Calculated properties

Q: What does HSE06 give for Mg substituting for Al next to C substituting for N in aluminum nitride (AlN) (remark: C_N–Mg_Al(+5) can rearrange into a lower defect; C_N–Mg_Al(+5) may not be converged)?
A: The net spin moment (charge +5) is 1 μB.

Task: estimate the r²SCAN result for CdZn2S3 (space group Cc).
Answer: volume 21.3 Å³/atom

Q: What does r²SCAN give for Ag1 Cu1 Ga1 Mg1 (space group F-43m)?
A: The unscreened plasma energy of free electrons is 7.85 eV, the lowest plasmon is 12.54 eV, the sunlight absorbed by an opaque piece is 30 %, the daylight through a 10 nm film is 15 % and the mean interband ε2 from 800 to 2500 nm is 7.3.

Q: What does r2SCAN+rVV10 give for RbCaTaS4 (space group P21/m)?
A: The hole mass (along b) is 0.56 m_e, the hole mass (at 7° from a) is 5.0 m_e and the hole mass (at 7° from the normal to the ab plane) is 13 m_e.

Q: What does r²SCAN give for LaRhPdGe2 (space group P4/nmm)?
A: The nearest neighbours (Rh–Ge) is 2.49 Å, the nearest neighbours (Pd–Ge) is 2.53 Å and the nearest neighbours (La–Pd) is 3.25 Å.

Q: What does r2SCAN + SOC give for conduction-band electrons in magnesium metavanadate (MgV2O6) (space group C2/c) (remark: The electrons are so heavy that they may hop rather than move in bands, which the calculation assumes)?
A: The highest power factor over relaxation time (300 K) is 14 ×10¹⁰ W/(m K² s), the highest power factor over relaxation time (600 K) is 17 ×10¹⁰ W/(m K² s) and the highest power factor over relaxation time (900 K) is 18 ×10¹⁰ W/(m K² s).

Q: What does WC give for La1 Li1 Se2 (space group R-3m)?
A: The computed smallest direct gap is 2.309 eV.

Task: estimate the TASK result for Ba1 Pd1 S2 (space group Cmcm) ((001)-plane biaxial strain: -1%) (remark: doubtful).
Answer: hole mass (harmonic mean over directions) 1.333 m_e

Q: What does r²SCAN give for Ca1 La2 Sn2 (space group P4/mbm)?
A: The states at the Fermi level is 0.41 per eV per atom.

Task: estimate the r²SCAN result for Hf substituting for vanadium (next to 2 Ti, 3 V and 9 W) in Ti2 V5 W5 (space group P3m1) (1 in every 15 substituted).
Answer: substitution energy 0.54 eV

Task: estimate the HSE06 result for F7 La1 Ti1 (space group P2_1/c).
Answer: electronic permittivity 2.32, refractive index 1.52, birefringence 0.012, reflectance below the gap 0.043 and electronic polarisability 10.2 Å³ per formula unit

Q: What does r²SCAN give for the (0 1 1) surface plane of antipolar orthorhombic zirconia (Zr termination above 2 O)?
A: The filled surface states above valence top is 0.14 eV and the tensile surface stress averaged over directions is 0.4 N/m.

Task: estimate the r²SCAN result for Ag6 Ca5 La1 (space group Cmmm).
Answer: interband ε2 (3 eV) 4.1 and interband ε2 (5 eV) 3.5

Q: What does r²SCAN give for Cu2 Si2 Y1 (space group I4/mmm)?
A: The plasma frequency is 5.04 eV, the rms Fermi velocity is 8.00 ×10⁵ m/s, the resistivity times mean free path is 16.0 ×10⁻¹⁶ Ω m², the lowest plasma frequency is 5.00 eV, the highest plasma frequency is 5.06 eV and the resistivity times mean free path along best axis is 14.2 ×10⁻¹⁶ Ω m².

Task: estimate the HSE06 + SOC result for holes in anti-Ruddlesden-Popper Ca4Sb2O.
Answer: Seebeck coefficient at 600 K (doping 1e+18 per cm³) 519 μV/K, Seebeck coefficient at 600 K (doping 1e+19 per cm³) 323 μV/K, Seebeck coefficient at 600 K (doping 1e+20 per cm³) 146 μV/K and Seebeck coefficient at 600 K (doping 1e+21 per cm³) 43 μV/K

Task: estimate the r²SCAN result for Zr3Ru4Zn (space group R-3m).
Answer: plasma frequency 4.16 eV, rms Fermi velocity 5.40 ×10⁵ m/s, resistivity times mean free path 16.8 ×10⁻¹⁶ Ω m², lowest plasma frequency 4.10 eV, highest plasma frequency 4.28 eV and resistivity times mean free path along best axis 15.3 ×10⁻¹⁶ Ω m²